compound; space group; case; functional; electronic heat capacity coefficient γ [mJ/(mol K²)]
Nb2B3; Imm2, no. 44; same cell size and shape as W2B3; PBEsol+DMFT; 5.950
IrNiSe4; C2/m, no. 12; nanosheet, 3L; PBEsol+DMFT; 8.052
VTiSiGe3; C2, no. 5; -; PBEsol+DMFT; 6.972
Mg2Ti4CN; P-3m1; -; PBEsol+DMFT; 16.576
CaCo2P2; -; slab model of the (100) surface, around 8 Å in thickness, indices relative to the ordered structure's axes; PBEsol+DMFT; 11.335
titanium(II) selenide (TiSe); Pnma, no. 62; -1.6% strain applied along the [001] axis; PBEsol+DMFT; 3.124
Zr2CrAu; Fm-3m, no. 225; same cell size and shape as Zr2MoAu; PBEsol+DMFT; 27.988
Pt4PdNi7; P-1, no. 2; -; PBEsol+DMFT; 118.21
WRuNi2; P4/mmm, no. 123; -; PBEsol+DMFT; 7.260
CrCuAl (001) surface; P4/nmm, no. 129; film 8.4 angstroms in thickness; PBEsol+DMFT; 5.901
Ba4Pd2CuAuP4; Imm2, no. 44; -; PBEsol+DMFT; 6.37
FeWS2Se2; C2/m, no. 12; -; PBEsol+DMFT; 41.202
MgRh3In2 (010) surface; Cmmm, no. 65; film 13.4 angstroms in thickness; PBEsol+DMFT; 6.114
Ta4Mo; C2/m; -; PBEsol+DMFT; 12.235
YRuO3; Pnma; +2.4% biaxial strain in the (010) plane; PBEsol+DMFT; 50.35
VAl2W3; P4/mmm, no. 123; -; PBEsol+DMFT; 10.434
ScZr4Co5 (101) surface; P4/mmm, no. 123; film 9.2 angstroms in thickness; PBEsol+DMFT; 52.36
ordered Ba0.5Sr0.5RuO3; Imm2, no. 44; +0.75% strain applied along the [001] axis; PBEsol+DMFT; 35.355
BaIrNiAs2; I-4m2; -; PBEsol+DMFT; 9.705
CrCo4Rh2Pd; P-4m2, no. 115; same cell size and shape as CrIr4Rh2Pd; PBEsol+DMFT; 165.36
1T-Nb2CS2; P-3m1, no. 164; at p = 1.5 GPa; PBEsol+DMFT; 3.205
TiTaNb; P3m1, no. 156; -; PBEsol+DMFT; 11.298
Ru9Pt; P-6m2, no. 187; -; PBEsol+DMFT; 23.02
RuSi2Al6; P-62m, no. 189; -; PBEsol+DMFT; 5.940